BaRh2Ge2 (I4/mmm) | r²SCAN | maximum phonon wavenumber 263 cm⁻¹ | average phonon wavenumber 157 cm⁻¹ | Debye temperature ΘD based on the mean phonon frequency ⟨ω⟩ 301 K | largest frequency gap in the phonon band structure 42 cm⁻¹ | phonon zero-point energy EZP 29.2 meV atom⁻¹ | constant-volume specific heat capacity at 298 K 0.241 J/(g K)
BeP2 (C2/c) | r²SCAN | maximum phonon wavenumber 675 cm⁻¹ | average phonon wavenumber 399 cm⁻¹ | Debye temperature ΘD based on the mean phonon frequency ⟨ω⟩ 766 K | largest frequency gap in the phonon band structure 52 cm⁻¹ | phonon zero-point energy EZP 74.3 meV atom⁻¹ | constant-volume specific heat capacity at 298 K 0.766 J/(g K)
ScMn₃Ba₄O₁₂ (R3̄m, no. 166) | r²SCAN+U (remark: may be too low, without LO-TO splitting) | maximum phonon wavenumber 718 cm⁻¹
C₄H₆O₇Sr (P2₁, no. 4) | r²SCAN+rVV10 | maximum phonon wavenumber 3764 cm⁻¹ | highest longitudinal-optic mode frequency at the Brillouin zone centre 3764 cm⁻¹ | average phonon wavenumber 969 cm⁻¹ | Debye temperature ΘD based on the mean phonon frequency ⟨ω⟩ 1860 K | largest frequency gap in the phonon band structure 1357 cm⁻¹ | phonon zero-point energy EZP 180.3 meV atom⁻¹